When rhombohedral BiLi<sub>3</sub>S<sub>3</sub> (R-3, rhombohedral) is calculated with HSE, the magnetic moment is 0.00 μB/formula unit.
We ran r2SCANh on monoclinic SnMgP<sub>2</sub> (Cc, monoclinic) and found that its magnetic moment is 0.00 μB/formula unit.
We ran r²SCAN on marcasite-type RuN<sub>2</sub> and found that its magnetic moment is 0.00 μB/formula unit.
We ran r²SCAN on hexagonal VS (P6<sub>3</sub>/mmc, hexagonal) and found that its magnetic moment is 0.00 μB/formula unit.